DFT results

MACE-MPA-0+D3(BJ) (machine-learned potential) run on ThSe2Cl2 [C2/m], +3% biaxial strain in the (001) plane, other dimensions held finished: lowest optical phonon frequency at Γ (imaginary shown as negative) = 44.25 cm-1
SOGGA11 run on tetragonal ScBiSe (scandium bismuth selenide) [I4/mmm] finished: lowest optical phonon frequency at Γ (imaginary shown as negative) = -36.51 cm-1
DFT-PBEsol run on tetragonal Na₂Fe₂OSe₂ [I4/mmm] finished: lowest optical phonon frequency at Γ (imaginary shown as negative) = -54.81 cm-1
hybrid DFT (HSE06) run on δ′-NbN, +0.8% uniaxial strain along [0001] finished: lowest optical phonon frequency at Γ (imaginary shown as negative) = 182.2 cm-1
hybrid DFT (HSE06) run on tetragonal Rh-Zn-In compound Rh₂ZnIn [P4/mmm], on the lattice of Rh2ZnAl finished: lowest optical phonon frequency at Γ (imaginary shown as negative) = 171.8 cm-1
PET-OMAD-S (machine-learned potential) run on CdHgZn3S5 [R3m] finished: lowest optical phonon frequency at Γ (imaginary shown as negative) = 26.65 cm-1, directionally averaged lattice thermal conductivity κ_L at room temperature = 2.998 W m-1 K-1, phonon thermal conductivity κ_ph in the plane normal to c at room temperature = 3.991 W m-1 K-1, orientation-averaged phonon thermal conductivity at room temperature for isotopically pure material = 3.110 W m-1 K-1
BEEF-vdW run on 3R-NbSe₂, +1% biaxial strain in the (0001) plane finished: lowest optical phonon frequency at Γ (imaginary shown as negative) = 121.5 cm-1
hybrid DFT (HSE06) run on Nb2VMn3 [P4/mmm], +1% biaxial strain in the (110) plane finished: lowest optical phonon frequency at Γ (imaginary shown as negative) = 113.9 cm-1
DFT (r2SCAN) run on tetragonal Sr-Mg-In-Sn compound SrMg₂InSn [I4mm], +5.4% shear strain between [110] and [001] finished: lowest optical phonon frequency at Γ (imaginary shown as negative) = 72.84 cm-1
DFT-PBEsol run on C15 NbCo2 [Fd-3m], +2% biaxial strain in the (001) plane finished: lowest optical phonon frequency at Γ (imaginary shown as negative) = -80.04 cm-1
DFT-PBEsol run on orthorhombic Hf₂ZrTiN₄ (hafnium zirconium titanium nitride) [Pmmm] finished: lowest optical phonon frequency at Γ (imaginary shown as negative) = 119.0 cm-1
DFT (r2SCAN) run on Heusler TiCo₂Sn [Fm3̄m] finished: lowest optical phonon frequency at Γ (imaginary shown as negative) = 210.7 cm-1
hybrid DFT (HSE06) run on tetragonal Ni₂B (nickel boride) [I4/mcm], -2.4% uniaxial strain along [001] finished: lowest optical phonon frequency at Γ (imaginary shown as negative) = 143.4 cm-1
DFT (r2SCAN) run on monoclinic AgCdAlTe₃ (silver cadmium aluminum telluride) [Cm] finished: lowest optical phonon frequency at Γ (imaginary shown as negative) = 29.57 cm-1
DFT-PBEsol run on trigonal Al₂Ga₄As₃Sb₃ [P3m1] finished: lowest optical phonon frequency at Γ (imaginary shown as negative) = 30.67 cm-1, directionally averaged lattice thermal conductivity κ_L at room temperature = 19.51 W m-1 K-1, phonon thermal conductivity κ_ph in the plane normal to c at room temperature = 22.82 W m-1 K-1, orientation-averaged phonon thermal conductivity at room temperature for isotopically pure material = 19.82 W m-1 K-1
DFT (r2SCAN) run on trigonal AgSnGaF₆ (silver tin gallium fluoride) [P312], at 20 GPa finished: lowest optical phonon frequency at Γ (imaginary shown as negative) = -158.0 cm-1, mean clamped-ion dielectric constant = 3.612, static refractive index n(0) averaged over directions = 1.901
r2SCAN+D3(BJ) run on monoclinic TiSe₃ (titanium selenide) [P2₁/m], +3.6% shear strain between [010] and [100] finished: lowest optical phonon frequency at Γ (imaginary shown as negative) = 48.86 cm-1
hybrid DFT (HSE06) run on tetragonal Ti-Rh compound Ti₂Rh [I4/mmm], +1% biaxial strain in the (100) plane, other dimensions held finished: lowest optical phonon frequency at Γ (imaginary shown as negative) = 168.8 cm-1
DFT (r2SCAN) run on orthorhombic Ba-In compound BaIn₂ [Imma], -1.5% biaxial strain in the (001) plane finished: lowest optical phonon frequency at Γ (imaginary shown as negative) = 62.06 cm-1
DFT-PBEsol run on cubic Hf-Pt compound HfPt₇ [Fm3̄m] finished: lowest optical phonon frequency at Γ (imaginary shown as negative) = 80.39 cm-1, electron-phonon mass enhancement parameter λ = 0.298, electron MFP at room temperature = 6.557 nm
SevenNet-0 (machine-learned potential) run on rhombohedral Y-Ru-Pt compound Y₂Ru₃Pt [R3̄m] finished: lowest optical phonon frequency at Γ (imaginary shown as negative) = 56.61 cm-1
PET-MAD-S 1.6 (machine-learned potential) run on tetragonal Ba₃In₂O₆ (barium indium oxide) [I4/mmm], +4.5% shear strain between [110] and [001] finished: lowest optical phonon frequency at Γ (imaginary shown as negative) = 62.45 cm-1
DFT-PBEsol run on cubic Sc-Hf-Rh compound ScHfRh₂ [Fm3̄m] finished: lowest optical phonon frequency at Γ (imaginary shown as negative) = 131.4 cm-1
HSE06+D3 run on gamma-H4NBr [P4/nmm], +1.5% uniaxial strain along [100], other dimensions held finished: lowest optical phonon frequency at Γ (imaginary shown as negative) = 72.35 cm-1